{"formula": "monoclinic AgCu3Se2 (silver copper selenide)", "sg": "C2/m", "xc": "r2SCAN", "interband imaginary permittivity ε″ at 3 eV": 8.9, "interband imaginary permittivity ε″ at 5 eV": 8.9}
{"formula": "tetragonal Sc-In-Al compound Sc3InAl2", "sg": "P4/mmm", "xc": "r2SCAN", "interband imaginary permittivity ε″ at 0.5 eV": 50, "interband imaginary permittivity ε″ at 0.75 eV": 35, "interband imaginary permittivity ε″ at 1 eV": 27, "interband imaginary permittivity ε″ at 1.25 eV": 18, "interband imaginary permittivity ε″ at 1.5 eV": 20, "interband imaginary permittivity ε″ at 2 eV": 16}